We ran r2SCAN on TaNbN2 (P63/mmc) and found that its cell volume V is 172.3 Å³ and its number of formula units Z is 4.

We ran PBEsol on Cd2AsCl (I-42d) and found that its cell volume V is 458.5 Å³ and its number of atoms in the cell is 16.

When TiIr2NbO8 (Cmmm) is calculated with PBE, the cell volume V is 269.2 Å³ and the number of formula units Z is 2.

We ran PBEsol on beta-TaNO (P21/c) and found that its cell volume V (Z = 4) is 126.8 Å³ and its volume per atom is 10.57 Å³.